DFT results

DFT-r2SCAN predicts that triclinic AlGa3Zn (space group P-1) has an imaginary part of the interband dielectric function at 0.5 eV of 170, an imaginary part of the interband dielectric function at 0.75 eV of 82, an imaginary part of the interband dielectric function at 1 eV of 55, an imaginary part of the interband dielectric function at 1.25 eV of 46, an imaginary part of the interband dielectric function at 1.5 eV of 45 and an imaginary part of the interband dielectric function at 2 eV of 36.

DFT-r2SCAN gives Zr2Mo3Cr (space group R-3m) an elastic tensor component C11 of 289 GPa, an elastic tensor component C12 of 163 GPa, an elastic tensor component C13 of 115 GPa, an elastic tensor component C33 of 224 GPa, an elastic tensor component C44 of 49.5 GPa and an elastic tensor component C14 of 1.1 GPa.

DFT-r2SCAN predicts that orthorhombic CoZrSi (space group Pnma) has a mean phonon frequency ⟨ω⟩ for Zr atoms of 172 1/cm, a mean phonon frequency ⟨ω⟩ for Co atoms of 197 1/cm and a mean phonon frequency ⟨ω⟩ for Si atoms of 333 1/cm.

DFT (LDA) gives rhombohedral AuCo3Sb12 (space group R-3) a bulk elastic modulus of 93 GPa.

DFT-r2SCAN gives Mn2NiRhN (space group P4/mmm) an imaginary part of the interband dielectric function at 3 eV of 16 and an imaginary part of the interband dielectric function at 5 eV of 7.4.

DFT-r2SCAN predicts that CeMo2Si2C (space group P4/mmm) has a maximum spin moment within an atomic sphere of 0.70 μ_B.

optB88-vdW gives monoclinic Sn5S2Te3 (space group Cm) (+2% biaxial strain in the (001) plane) a computed band gap of 0.00 eV.

DFT-PBEsol gives tetragonal MnRbS2 (space group I-4m2) (remark: not the ground state) an enthalpy of formation of -0.74 eV atom⁻¹.

DFT-PBEsol predicts that rhombohedral CuCo3Ta2 (space group R-3m) (+4.5% shear strain between [0001] and [1-100]) has a density of states N(E) averaged over approximately EF ± 0.2 eV of 1.050 states/eV per atom, a strain energy of 8.223 meV/atom and a shear component of the stress tensor of 4.817 GPa.

r²SCAN+rVV10 predicts that the (33-1) monoclinic Cd2HgS3 surface (space group Cc) (outermost layer Cd2HgS3, subsurface Cd2HgS3) has an average surface energy of 0.51 J/m^2 and an average isotropic surface stress (positive = tensile) of 0.1 N/m.

DFT-r2SCAN gives SrCa2Ag (space group P4/mmm) a mean Sr Bader volume of 34.7 Å³, a mean Ca Bader volume of 31.8 Å³ and a mean Ag Bader volume of 47.0 Å³.

DFT-r2SCAN gives LaPb3 on O-terminated diamond(111) an areal energy density of the interface of -2.63 J/m^2.